Simulation summary

At the hybrid DFT (HSE06) level, NaMg4Bi3 [#166] shows a theoretical band gap of 0.50 eV.
At the r2SCAN + SOC level, p-type conduction in Ba3HfTi2O9 [#164] shows a highest power factor over relaxation time (300 K) of 36 ×10¹⁰ W/(m K² s), a highest power factor over relaxation time (600 K) of 59 ×10¹⁰ W/(m K² s) and a highest power factor over relaxation time (900 K) of 73 ×10¹⁰ W/(m K² s).
At the DFT (r2SCAN) level, TiFe5Al4 [#123] shows a volume of 12.4 Å³/atom.
According to DFT (r2SCAN), LaAuZn [P-6m2] has a reflectance (450 nm) of 48 %, a reflectance (550 nm) of 62 %, a reflectance (633 nm) of 69 % and a reflectance (650 nm) of 70 %.
According to a fit to the RPA's screening (on r2SCAN's bands), Cd4BeTe5 [#82] has an inverse range of the screening of 1.15 Å⁻¹.
At the DFT (r2SCAN) level, Sr3Ir2H12 [P-3m1] shows a distance to the next valence band of 0.00 eV.
At the r2SCAN+U level, KVO2Cl [#11] shows an energy of formation of -2.27 eV/atom.
According to r2SCAN+rVV10, CsAuPuTe3 [P21/m] has a largest spin moment within a sphere of 4.61 μB.
According to r2SCAN+rVV10 shifted to the HSE06 gap, Ba4As2Te [I41/amd] has a refractive index at long wavelengths of 2.60, an electronic permittivity of 6.76, a refractive index at 589 nm of 3.26, a birefringence at long wavelengths of 0.105, a birefringence at 589 nm of 0.588 and an onset of direct absorption at 1 per μm of 1.71 eV.
At the PBEsol + SOC level, HfNi2Si2 [#139] shows a plasma energy of 5.4 eV, a root mean square Fermi speed of 0.55 ×10⁶ m/s, a coupling weighted logarithmic mean phonon energy of 19 meV, a coupling weighted root mean square phonon energy of 25 meV, a lambda times mean square phonon energy of 180 meV² and a phonon energy below which half of lambda lies of 16 meV.
At the MACE-MPA-0 (machine-learned potential) level, Mn4NbPtC2 [#71] shows a volume of 11.1 Å³/atom.
According to r2SCAN+U, CsRb2PuI8 [#10] has a states at the Fermi level of 0.29 per eV per atom.
According to r2SCAN+rVV10, Bi2IrSe4Cl [#12] has an electron mass within layers of 0.31 m_e, an electron density of states mass of 0.31 m_e, an effective density of conduction states at 300 K of 4.3e+18 per cm³, a distance to the next conduction band of 0.94 eV, a hole mass of 0.83 m_e and a hole mass within layers of 0.59 m_e.
According to DFT-PBEsol, K2NiF4-type Ca2SiO4 [I4/mmm] (at 4 GPa) has a hole mass (harmonic mean over directions) of 1.052 m_e.
At the DFT (r2SCAN) level, Ti3Hf [Amm2] (on the lattice of Ti3Nb) shows a theoretical band gap of 0.00 eV.
According to DFT-PBEsol, Sc2HfSe4 [#65] has a lowest optical phonon at the zone centre (negative if imaginary) of 70.83 cm⁻¹, an electron-phonon coupling constant λ of 0.588 and an electrons' mean free path at 300 K of 3.523 nm.
According to hybrid DFT (HSE06), YVOSe2 [#12] has a theoretical band gap of 0.53 eV.
According to DFT (r2SCAN), Mn2Co3NiSi3 [P63/mcm] has an energy of formation of -0.35 eV/atom.
According to DFT (r2SCAN), Co2Be9Si [#115] has an energy of formation of -0.22 eV/atom.
At the r2SCAN + SOC level, p-type conduction in CuNbO3 [#14] (remark: The undoped crystal's own electrons and holes change the coefficient by 10 μV/K or more up to 10¹⁸ per cm³ at 600 K and up to 10²⁰ at 900 K, and the second set's often at heavier doping and lower temperature too. Those values, of which some even have their sign reversed, hang on the gap, and on giving electrons and holes the same relaxation time. r2SCAN usually makes a gap too narrow. HSE06 gives these bands a gap of 1.80 eV) shows a Seebeck coefficient at 300 K (doping 1e+18 per cm³) of 729 μV/K, a Seebeck coefficient at 300 K (doping 1e+19 per cm³) of 530 μV/K, a Seebeck coefficient at 300 K (doping 1e+20 per cm³) of 333 μV/K and a Seebeck coefficient at 300 K (doping 1e+21 per cm³) of 145 μV/K.
According to r2SCAN with HSE06 band edges, a N vacancy (V_N) in wurtzite BN (remark: further charges may be stable) has a transition level above valence band (+3/+2) of 0.41 eV, a transition level below conduction band (+3/+2) of 6.12 eV, a transition level above valence band (+2/+1) of 0.62 eV, a transition level below conduction band (+2/+1) of 5.91 eV, a transition level above valence band (+1/-3) of 4.30 eV and a transition level below conduction band (+1/-3) of 2.23 eV.
According to DFT (r2SCAN), ScNi5Sb [#123] has a states at Fermi level with spin-orbit coupling of 0.18 per eV per atom.
According to r2SCAN+U+rVV10, Mg2CrBr6 [#12] has a nearest neighbours (Cr–Br) of 2.56 Å and a nearest neighbours (Mg–Br) of 2.60 Å.
According to hybrid DFT (HSE06), Rb2BiSbO4 [#5] has a theoretical least direct gap of 3.01 eV, a theoretical band gap with spin-orbit coupling of 2.93 eV and a theoretical least direct gap with spin-orbit coupling of 2.93 eV.